Within r2SCAN meta-GGA, Au5 Sb2 Sr1 (Immm) is found to have a colour CIELAB (L*) of 79, a colour CIELAB (a*) of 0.00, a colour CIELAB (b*) of 6 and a colour CIELAB (C*) of 6.
Bi2 Hf2 Ni4 Sb2 Zr1 (I-42m) was studied in r2SCAN + spin-orbit coupling (remark: The undoped crystal's own electrons and holes change the coefficient by 10 μV/K or more up to 10¹⁸ per cm³ at 600 K and up to 10¹⁹ at 900 K, and the second set's often at heavier doping and lower temperature too. Those values, of which some even have their sign reversed, hang on the gap, and on giving electrons and holes the same relaxation time. HSE06 gives these bands a gap of 0.61 eV), where its undoped Seebeck coefficient (300 K) equals 187 μV/K, its undoped Seebeck coefficient (600 K) equals 27 μV/K and its undoped Seebeck coefficient (900 K) equals -53 μV/K.
Within r2SCAN meta-GGA, Ag2 Cu1 S4 Sb1 (I-42m) is found to have an absorption of a small sphere in water (400 to 700 nm) of 6.8 μm²/μm³ and an absorption of a small sphere in water (700 to 1350 nm) of 7.4 μm²/μm³.
Within r2SCAN+U, Na5LiNi2(CO3)2(PO4)2 (Pm) is found to have an energy above hull of 13 meV/atom and a density of 3.13 g/cm³.
Within r2SCAN meta-GGA, YbAg (Pnma) is found to have a mean Bader charge (Yb) of 1.27 e and a mean Bader charge (Ag) of -1.27 e.
Cl at the O position in Bi1 O4 Y1 (P2/c) (4g site (0.24, 0.06, 0.57), chemical potentials set by the decomposition products) was studied in r2SCAN with HSE06 band edges, where its formation energy with Fermi level at valence band top (charge +1) equals 1.31 eV, its formation energy with Fermi level at valence band top (charge 0) equals 3.46 eV and its formation energy with Fermi level at valence band top (charge -1) equals 5.78 eV.
Within r2SCAN+rVV10, As2 In1 K2 Na1 (Ibam) is found to have a band centre from the valence band top (filled shells, As 4s) of -9.53 eV, an electrons per atom (filled shells, As 4p) of 4.3 and a band centre from the valence band top (filled shells, As 4p) of -1.27 eV.
Li2 S4 W1 (I-42m) was studied in r2SCAN+D4, where its formation energy equals -0.96 eV/atom.
Within r2SCAN meta-GGA, Cr1 O4 Tl2 (C2/m) is found to have a highest polar longitudinal frequency of 942 cm-1.
Mo3 O8 Zn2 (P6_3mc) (600 K) was studied in r2SCAN+U, where its lattice thermal conductivity (a) equals 5.5 W/(m K), its lattice thermal conductivity (b) equals 5.5 W/(m K) and its lattice thermal conductivity (c) equals 3.4 W/(m K).
CB electrons in Co2 Se4 Zn1 (Fd-3m) was studied in HSE06 + spin-orbit coupling, where its Seebeck coefficient at 300 K (doping 1e+18 per cm³) equals -643 μV/K, its Seebeck coefficient at 300 K (doping 1e+19 per cm³) equals -445 μV/K, its Seebeck coefficient at 300 K (doping 1e+20 per cm³) equals -251 μV/K and its Seebeck coefficient at 300 K (doping 1e+21 per cm³) equals -88 μV/K.
Within DFT (PBEsol), In3 Te1(11-20) (R-3m) (8.2 Å thick) is found to have a theoretical band gap of 0.00 eV.
Within r2SCAN meta-GGA, Al2 B1 Fe6 (Fm-3m) is found to have a volume of 11.7 Å³/atom.
Bi2 Ge1 O5 (C2/c) was studied in r2SCAN meta-GGA, where its elastic constant (C44) equals 32.8 GPa, its elastic constant (C55) equals 43.5 GPa, its elastic constant (C66) equals 23.7 GPa, its elastic constant (C15) equals -0.8 GPa, its elastic constant (C25) equals 9.8 GPa and its elastic constant (C35) equals 19.5 GPa.
BaSrAu2As2 (P-3m1) (1 + 1 superlattice) was studied in mBJ, where its reflectance at 589 nm equals 41.62 %, its refractive index at 589 nm equals 4.050, its extinction coefficient at 589 nm equals 1.498, its refractive index at 193 nm equals 1.559 and its extinction coefficient at 193 nm equals 1.567.
La2 Li1 Si2 Zn1 (P-6m2) was studied in PET-OMAD-S (machine-learned potential), where its volume equals 21.5 Å³/atom.
Within r2SCAN meta-GGA, the (111) surface of BaCaGaF7 (P2/c) (ending in 4 F over 3 F, from the bulk band edges) is found to have a surface ionization energy of 8.79 eV.
Within HSE06 hybrid DFT, N at the P position complexed with N at the P position in cubic GaP is found to have a binding energy (positive if they attract) (Fermi level at the valence band's top) of -0.17 eV, a binding energy (positive if they attract) (Fermi level at mid-gap) of -0.17 eV, a binding energy (positive if they attract) (Fermi level at the conduction band's bottom) of -0.05 eV and a binding energy (positive if they attract) (between neutral defects) of -0.17 eV.
Within r2SCAN meta-GGA, Ir2 La3 Sn7 (Cmmm) is found to have a reflectance (450 nm) of 49 %, a reflectance (550 nm) of 55 %, a reflectance (633 nm) of 55 % and a reflectance (650 nm) of 54 %.
Within r2SCAN meta-GGA, Cs3AlTi2O7 (C2/c) is found to have a volume of 20.6 Å³/atom.
Within r2SCAN meta-GGA, Ga2 Mg1 (Pbam) is found to have a bulk modulus of 61 GPa.
Se at the As position in As2 La1 (Cc) (4a site at x = 0.2, y = 0.38, z = 0.1, growth conditions giving the lowest defect formation energy) was studied in r2SCAN with HSE06 band edges (remark: further charges may be stable), where its formation energy with Fermi level at valence band top (charge +1) equals -0.26 eV and its formation energy with Fermi level at valence band top (charge 0) equals 0.78 eV.
Within r2SCAN shifted to the HSE06 gap, Sr2CdZnO2Se2 (P3m1) is found to have a theoretical onset above band gap of 0.05 eV, an onset of direct absorption at 10 per μm of 3.74 eV, a direct absorption at 589 nm of 0.00 per μm and an efficiency of an ideal solar cell 0.5 μm thick by direct absorption of 9.0 %.
Bi2MnSe4 (Fd-3m) was studied in r2SCAN+rVV10, where its energy above hull equals 51 meV/atom, its cohesive energy equals 3.29 eV/atom, its density equals 6.52 g/cm³ and its formation energy with spin-orbit coupling equals -0.444 eV/atom.